First-principles data

Cs2ErInBr6 (C2/c) by r2SCAN+rVV10 (remark: 4f moments left out) -> magnetic moment 0.00 μB per formula unit
DyCo2Si2 (I4/mmm) by r²SCAN (remark: other calculations of this phase find no net moment) -> magnetic moment 4.90 μB per formula unit